Calculated properties

Task: estimate the r2SCAN+rVV10 result for CsFeScSe3 [Cmcm].
Answer: energy above the convex hull 27 meV atom⁻¹, atomization energy per atom 4.39 eV/atom, N(EF) 0.07 per eV per atom, Sommerfeld parameter γ from the bare DOS at EF 1.08 mJ/(mol K²) and mass density 4.77 g/cm³

Q: What does r2SCAN give for HfZrCoCu [Amm2]?
A: The energy above the convex hull is 79 meV atom⁻¹, the atomization energy per atom is 5.38 eV/atom, the N(EF) is 0.62 per eV per atom, the Sommerfeld parameter γ from the bare DOS at EF is 5.84 mJ/(mol K²), the mass density is 9.76 g/cm³ and the ΔEf with SOC is -0.214 eV/atom.

Q: What does r2SCAN give for SrBiO3 [No. 148]?
A: The energy above the convex hull is 93 meV atom⁻¹, the atomization energy per atom is 4.42 eV/atom, the N(EF) is 0.07 per eV per atom, the Sommerfeld parameter γ from the bare DOS at EF is 0.85 mJ/(mol K²), the mass density is 6.88 g/cm³ and the ΔEf with SOC is -1.805 eV/atom.

Q: What does r2SCAN give for BaAu4Si2 [No. 65]?
A: The energy above the convex hull is 83 meV atom⁻¹, the atomization energy per atom is 3.97 eV/atom, the N(EF) is 0.38 per eV per atom, the Sommerfeld parameter γ from the bare DOS at EF is 6.23 mJ/(mol K²), the mass density is 11.41 g/cm³ and the ΔEf with SOC is -0.390 eV/atom.